1. NbSb (Cmcm): DFT (r2SCAN) E_above_hull 69 meV atom⁻¹, cohesion energy 4.77 eV per atom, D(E_F) 0.44 per eV per atom, bare Sommerfeld coefficient 2.08 mJ/(mol K²), ρ 8.65 g cm⁻³, SOC-corrected formation energy -0.285 eV per atom
2. Al₃Ga₃Hf₂ (Pmmm): DFT (r2SCAN) E_above_hull 63 meV atom⁻¹, cohesion energy 4.39 eV per atom, D(E_F) 0.41 per eV per atom, bare Sommerfeld coefficient 7.84 mJ/(mol K²), ρ 8.05 g cm⁻³, SOC-corrected formation energy -0.384 eV per atom
3. In₂Mg₃Ba₄ (C2/m): DFT (r2SCAN) E_above_hull 75 meV atom⁻¹, cohesion energy 2.27 eV per atom, D(E_F) 0.59 per eV per atom, bare Sommerfeld coefficient 12.42 mJ/(mol K²), ρ 4.02 g cm⁻³
4. IrRh₅Sc₂ (Pbam): DFT (r2SCAN) E_above_hull 0.0 meV atom⁻¹, cohesion energy 5.95 eV per atom, D(E_F) 0.88 per eV per atom, bare Sommerfeld coefficient 16.56 mJ/(mol K²), ρ 11.15 g cm⁻³, SOC-corrected formation energy -0.651 eV per atom
5. FeDySi (P4/nmm): DFT (r2SCAN) E_above_hull 49 meV atom⁻¹, D(E_F) 0.81 per eV per atom, bare Sommerfeld coefficient 5.73 mJ/(mol K²), ρ 7.58 g cm⁻³, M_tot (excl. 4f) 0.00 μB per formula unit
6. La₆Sb₂Te₃Se (C2/m): r2SCAN+rVV10 E_above_hull 12 meV atom⁻¹, cohesion energy 5.26 eV per atom, D(E_F) 0.46 per eV per atom, bare Sommerfeld coefficient 12.8 mJ/(mol K²), ρ 6.42 g cm⁻³, SOC-corrected formation energy -1.824 eV per atom
7. Au₅PtPd₆ (Cmmm): DFT (r2SCAN) E_above_hull 30 meV atom⁻¹, cohesion energy 4.02 eV per atom, D(E_F) 0.84 per eV per atom, bare Sommerfeld coefficient 23.9 mJ/(mol K²), ρ 15.75 g cm⁻³, SOC-corrected formation energy -0.081 eV per atom
8. A-site-ordered Mn₂LaBaO₆: DFT (r2SCAN) E_above_hull 3 meV atom⁻¹, cohesion energy 5.76 eV per atom, D(E_F) 0.10 per eV per atom, bare Sommerfeld coefficient 2.4 mJ/(mol K²), ρ 6.74 g cm⁻³
9. Y₆AsTe₂Se₃ (C2/m): r2SCAN+rVV10 E_above_hull 37 meV atom⁻¹, cohesion energy 5.38 eV per atom, D(E_F) 0.38 per eV per atom, bare Sommerfeld coefficient 10.8 mJ/(mol K²), ρ 5.95 g cm⁻³, SOC-corrected formation energy -1.862 eV per atom
10. Ga₂La₃Ge₃ (I4cm): DFT (r2SCAN) E_above_hull 26 meV atom⁻¹, cohesion energy 4.49 eV per atom, D(E_F) 0.48 per eV per atom, bare Sommerfeld coefficient 8.96 mJ/(mol K²), ρ 6.54 g cm⁻³
11. Mn₄YLaSi₄ (P4/mmm): DFT (r2SCAN) E_above_hull 4 meV atom⁻¹, cohesion energy 4.59 eV per atom, D(E_F) 0.53 per eV per atom, bare Sommerfeld coefficient 12.5 mJ/(mol K²), ρ 5.26 g cm⁻³
12. PdCa₃ (Pnma): DFT (r2SCAN) E_above_hull 0.0 meV atom⁻¹, cohesion energy 3.01 eV per atom, D(E_F) 0.59 per eV per atom, bare Sommerfeld coefficient 5.56 mJ/(mol K²), ρ 2.99 g cm⁻³
13. Zr6RuBi2 (P-62m): DFT (r2SCAN) E_above_hull 0.0 meV atom⁻¹, cohesion energy 5.45 eV per atom, D(E_F) 0.90 per eV per atom, bare Sommerfeld coefficient 19.17 mJ/(mol K²), ρ 8.71 g cm⁻³, SOC-corrected formation energy -0.426 eV per atom
14. YCoCuSi2 (I-4m2): DFT (r2SCAN) E_above_hull 44 meV atom⁻¹, cohesion energy 5.07 eV per atom, D(E_F) 0.32 per eV per atom, bare Sommerfeld coefficient 3.70 mJ/(mol K²), ρ 5.83 g cm⁻³
15. La3MgNi8 (R3m): DFT (r2SCAN) E_above_hull 3 meV atom⁻¹, cohesion energy 4.49 eV per atom, D(E_F) 0.51 per eV per atom, bare Sommerfeld coefficient 14.5 mJ/(mol K²), ρ 8.15 g cm⁻³
16. RuNiSrB₂ (I4̄m2): DFT (r2SCAN) E_above_hull 0.0 meV atom⁻¹, cohesion energy 5.45 eV per atom, D(E_F) 0.12 per eV per atom, bare Sommerfeld coefficient 1.45 mJ/(mol K²), ρ 5.94 g cm⁻³
17. Sn₂Pt₅Y (Immm): DFT (r2SCAN) E_above_hull 73 meV atom⁻¹, cohesion energy 5.64 eV per atom, D(E_F) 0.30 per eV per atom, bare Sommerfeld coefficient 5.60 mJ/(mol K²), ρ 14.16 g cm⁻³, SOC-corrected formation energy -0.715 eV per atom
18. Pd6Pt2Sb (Immm): DFT (r2SCAN) E_above_hull 83 meV atom⁻¹, cohesion energy 4.42 eV per atom, D(E_F) 1.00 per eV per atom, bare Sommerfeld coefficient 21.15 mJ/(mol K²), ρ 13.23 g cm⁻³, SOC-corrected formation energy -0.133 eV per atom
19. InRuMg (Cmcm): DFT (r2SCAN) E_above_hull 90 meV atom⁻¹, cohesion energy 3.56 eV per atom, D(E_F) 0.43 per eV per atom, bare Sommerfeld coefficient 3.03 mJ/(mol K²), ρ 7.58 g cm⁻³
20. Ag₃TeS₄ (Pmn2₁): r2SCAN+rVV10 E_above_hull 132 meV atom⁻¹, cohesion energy 3.00 eV per atom, D(E_F) 0.36 per eV per atom, bare Sommerfeld coefficient 6.72 mJ/(mol K²), ρ 5.14 g cm⁻³, SOC-corrected formation energy 0.049 eV per atom
21. SnIrRhZr (I4̄m2): DFT (r2SCAN) E_above_hull 36 meV atom⁻¹, cohesion energy 6.15 eV per atom, D(E_F) 0.19 per eV per atom, bare Sommerfeld coefficient 1.76 mJ/(mol K²), ρ 12.32 g cm⁻³, SOC-corrected formation energy -0.757 eV per atom
22. In₅ZnCa₂ (I4/mmm): DFT (r2SCAN) E_above_hull 108 meV atom⁻¹, cohesion energy 2.55 eV per atom, D(E_F) 0.43 per eV per atom, bare Sommerfeld coefficient 8.08 mJ/(mol K²), ρ 6.09 g cm⁻³
23. Re₄Si₇ (Cm): DFT (r2SCAN) E_above_hull 0.0 meV atom⁻¹, cohesion energy 6.13 eV per atom, D(E_F) 0.017 per eV per atom, bare Sommerfeld coefficient 0.4 mJ/(mol K²), ρ 10.39 g cm⁻³, SOC-corrected formation energy -0.386 eV per atom
24. PtSc₂Si₂ (C2/m): DFT (r2SCAN) E_above_hull 33 meV atom⁻¹, cohesion energy 5.70 eV per atom, D(E_F) 0.50 per eV per atom, bare Sommerfeld coefficient 5.85 mJ/(mol K²), ρ 6.54 g cm⁻³, SOC-corrected formation energy -1.084 eV per atom